Compound, Space group, Theory, Result
orthorhombic Mo3Ru, "Immm, orthorhombic", GGA-PBEsol, unit cell volume 119.3 Å³; number of atoms in the cell 8; volume per atom 14.91 Å³
orthorhombic YGeSbTe4, "Pnma, orthorhombic", r²SCAN, conventional cell volume 975.2 Å³; number of atoms in the cell 28